* orthorhombic Th<sub>6</sub>PtC<sub>4</sub> [Cmcm]: r²SCAN+rVV10 phonon mean free path at 50% cumulative lattice thermal conductivity at 300 K (BTE, r2SCAN) 19.9 nm, r2SCAN BTE 4ph share of heat-carrying phonon scattering at T = 300 K 6.6 %, gain in phonon thermal conductivity at 300 K on removing isotope scattering (r2SCAN with a dispersion correction) 0.07 %